## Sc2AsSe (space group Pmmn)
DFT-r2SCAN results
average volume per atom: 20.6 Å³/atom

## Ti2Si2O7 (space group C2/m)
r²SCAN+U results
remark: has imaginary modes; without LO-TO splitting
highest phonon wavenumber at q = 0 (without LO–TO splitting): 1173 cm⁻¹